First-principles data

| compound | space group | case | method | remark | formation energy with Fermi level in mid gap [eV] |
|---|---|---|---|---|---|
| pyrochlore La2Hf2O7 | - | V_O, Wyckoff site 48f, x = 0.42, y = 0.12, z = 0.12, optimal growth conditions for forming this defect | r²SCAN with HSE06 band edges | further charges may be stable | -1.19 |
| monoclinic AgInTeSe | Cc, monoclinic | V_Ag, under the most favorable growth conditions for the defect | r²SCAN+rVV10 with HSE06 band edges | - | 0.32 |
| orthorhombic Bi3GaS6 | Cmc2_1, orthorhombic | V_Bi, Wyckoff position 8b at (0.19, 0.4, 0.07), most favourable chemical potential limit for the defect | r²SCAN+rVV10 with HSE06 band edges | further charges may be stable | 0.86 |
| T2-MgAl2C2 | - | Al_Mg, under the most favorable growth conditions for the defect | r²SCAN with HSE06 band edges | - | 1.38 |
| thoreaulite (SnTa2O6) | - | O_i, under the most favorable growth conditions for the defect | r²SCAN with HSE06 band edges | further charges may be stable | 2.13 |
| fluorite CeO2 | - | Y_Ce, under the most favorable growth conditions for the defect | r²SCAN with HSE06 band edges | further charges may be stable | 0.40 |
| monoclinic MgZnSe2 | Cm, monoclinic | Zn_Se, Wyckoff site 2a, (x, y, z) = (0.93, 0, 0.32), atomic chemical potentials minimizing the defect formation energy | r²SCAN+rVV10 with HSE06 band edges | further charges may be stable | 2.72 |
| γ-Ca2GeO4 | - | Li_Ca, Wyckoff site 4a, (x, y, z) = (0, 0, 0), atomic chemical potentials minimizing the defect formation energy | r²SCAN with HSE06 band edges | further charges may be stable | 0.66 |